Calculations on Ba3Ho2Cu2PtO10 in #12 with r2SCAN meta-GGA yield a CBM effective mass of 26.00 m₀.

With GGA-PBEsol, we obtain for Nb2S5 in #62 a CBM effective mass of 0.76 m₀.